Q: What does r²SCAN+rVV10 give for CuAlGeTe4 [I-4]?
A: The net magnetic moment is 0.00 μB per formula unit.

Task: estimate the r2SCAN meta-GGA result for Cu₃In₃O₈ [P2₁/c].
Answer: net magnetic moment 0.00 μB per formula unit

Q: What does PBE+U give for CuMnF₄ [Cmmm] (remark: another spin order may be lower)?
A: The net magnetic moment is 4.00 μB per formula unit.

Task: estimate the r²SCAN+rVV10 result for KTi₂As₂H [P4/mmm].
Answer: net magnetic moment 0.8 μB per formula unit

Q: What does r²SCAN+rVV10 give for Fe₂Co₄PbSi [R3̄m] (remark: another spin order may be lower)?
A: The net magnetic moment is 11.45 μB per formula unit.

Task: estimate the r2SCAN meta-GGA result for Zn₄SeS₃ [I4̄2m].
Answer: net magnetic moment 0.00 μB per formula unit

Task: estimate the r²SCAN+rVV10 result for RhSiAs [Pmn2₁].
Answer: net magnetic moment 0.00 μB per formula unit

Q: What does r2SCAN meta-GGA give for Na2CrF6 [P-3] (remark: another spin order may be lower)?
A: The net magnetic moment is 2.00 μB per formula unit.

Task: estimate the r2SCAN meta-GGA result for KRhTeO₆ [P312].
Answer: net magnetic moment 0.00 μB per formula unit

Task: estimate the r²SCAN+rVV10 result for CaCd₂Sb₂ [P3̄m1].
Answer: net magnetic moment 0.00 μB per formula unit

Task: estimate the r2SCAN meta-GGA result for Ag₃InGeO₅ [P2₁/m].
Answer: net magnetic moment 0.00 μB per formula unit

Q: What does r²SCAN+SOC give for MnTaMoIr [F4̄3m] (remark: doubtful; another spin order may be lower)?
A: The net magnetic moment is 3.06 μB per formula unit.

Q: What does DFT (PBEsol) give for Fe4CoAl2 [R-3m]?
A: The net magnetic moment is 7.44 μB per formula unit.

Task: estimate the PBEsol+SOC result for TaVPt₆ [Cmmm] (remark: another spin order may be lower).
Answer: net magnetic moment 0.67 μB per formula unit

Q: What does OFR2 give for bixbyite-type Ni₂O₃?
A: The net magnetic moment is 2.00 μB per formula unit.

Q: What does r2SCAN meta-GGA give for Ag₂BeSnSe₄ [I4̄]?
A: The net magnetic moment is 0.00 μB per formula unit.

Q: What does r2SCAN meta-GGA give for alpha-MnAs [P6₃/mmc]?
A: The net magnetic moment is 3.7 μB per formula unit.

Q: What does r²SCAN0 give for alpha-Li₃AlF₆?
A: The net magnetic moment is 0.00 μB per formula unit.

Q: What does HSEsol give for SrCu₁₆Be₇SnSi₇Te₃₂ [Cmm2]?
A: The net magnetic moment is 0.00 μB per formula unit.

Q: What does r2SCAN meta-GGA give for Cr₃AgN [P4̄m2]?
A: The net magnetic moment is 0.00 μB per formula unit.

Q: What does DFT (PBE) give for Fe2CoNi [I-4m2] (remark: another spin order may be lower)?
A: The net magnetic moment is 7.21 μB per formula unit.

Task: estimate the r²SCAN+rVV10 result for TlOsHCl₆ [Cm].
Answer: net magnetic moment 0.00 μB per formula unit

Task: estimate the r2SCAN meta-GGA result for CaB₆O₁₀ [Pm].
Answer: net magnetic moment 0.00 μB per formula unit

Task: estimate the r2SCAN meta-GGA result for YbHgPb [P6₃/mmc].
Answer: net magnetic moment 0.00 μB per formula unit